DFT results

| formula | space group | theory | result |
|---|---|---|---|
| O6 Pb2 Sn1 Zr1 | Pmm2 | MACE-MPA-0 (machine-learned potential) | volume of the unit cell (10 atoms) 147.4 Å³ |
| K2PdS2 | Pbam | DFT-HSE06 | volume of the conventional unit cell (10 atoms) 246.7 Å³ |
| Sr3MnBi2O9 | P-3m1 | HSEsol | volume of the unit cell (15 atoms) 204.7 Å³ |
| rock salt BaTe | - | vdW-DF3-opt2 | unit cell volume 340.4 Å³; number of formula units Z 4 |
| Co1 Fe1 Ni1 | I4mm | DFT-PBEsol | unit cell volume (6 atoms) 63.88 Å³ |
| Si2 Ti3 | P4/mbm | SG4 | volume of the unit cell 148.4 Å³; number of atoms in the cell 10; volume per atom 14.84 Å³ |
| Al1 Mo3 Nb3 Pt1 | R3 | revPBE | cell volume (hexagonal axes, 24 atoms) 398.2 Å³ |
| As8 Ga9 N1 | P1 | DFT-HSE06 | conventional cell volume 1149 Å³; number of atoms in the cell 54 |
| beta′-MgAg | - | optB88-vdW | cell volume V (2 atoms) 36.33 Å³; volume per atom 18.17 Å³ |
| Au1 Pd3 Sn4 | C2/m | DFT-PBEsol | cell volume 329.9 Å³; number of formula units Z 2 |
| Hf1 S1 Se3 Sn1 | P3m1 | BEEF-vdW | unit cell volume (Z = 1) 165.3 Å³ |
| Ga1 La1 Ni1 | P21/c | DFT-r2SCAN | unit cell volume 249.1 Å³; number of atoms in the cell 12; volume per atom 20.76 Å³ |
| AuAlO2 | R-3m | MACE-MPA-0 (machine-learned potential) | cell volume V (hexagonal axes, 12 atoms) 138.4 Å³ |
| Ca1 Mo2 O11 Se2 | P-1 | r2SCAN+rVV10 | volume of the unit cell (32 atoms) 445.1 Å³ |
| Al4 Na2 O7 | P-31m | r2SCAN+rVV10 | unit-cell volume (Z = 1) 132.3 Å³; volume per atom 10.18 Å³ |
| Nb1 W2 | Fmmm | DFT-PBE | conventional cell volume (Z = 4) 200.0 Å³; volume per atom 16.67 Å³ |
| Hg1 S2 Te2 Zn3 | P3m1 | Stillinger-Weber (force field) | unit cell volume 202.9 Å³; number of formula units Z 1 |
| Ba1 Cu2 Rh1 | R3m | DFT-r2SCAN | cell volume V (hexagonal axes) 261.3 Å³; number of atoms in the cell 12 |
| Ba2HfTiRh2P4 | C222 | DFT (LDA) | cell volume V 404.3 Å³; number of atoms in the cell 20 |
| N2 O1 Zr2 | I4/mmm | DFT (LDA) | unit-cell volume (10 atoms) 171.7 Å³ |
| In1 N1 | P42/mnm | DFT (LDA) | volume of the unit cell 128.4 Å³; number of formula units Z 4 |
| F7 Hf1 Pb1 | P1 | DFT-r2SCAN | unit cell volume 279.4 Å³; number of formula units Z 2; volume per atom 15.52 Å³ |
| Al7 Co1 | P2/m | DFT-PBEsol | unit-cell volume (8 atoms) 118.6 Å³; volume per atom 14.83 Å³ |
| Zr6B2CS3 | C2/m | DFT-r2SCAN | unit cell volume 388.6 Å³; number of atoms in the cell 24 |